Calculated properties

Formula & Space group & Method & C$_{11}$ [GPa] & C$_{12}$ [GPa] & C$_{13}$ [GPa] & C$_{33}$ [GPa] & C$_{44}$ [GPa] & C$_{66}$ [GPa] \\
\hline
AgCoSrP & P4/nmm & DFT-r2SCAN & 140 & 39.6 & 35.3 & 91.3 & 11.2 & 61.3 \\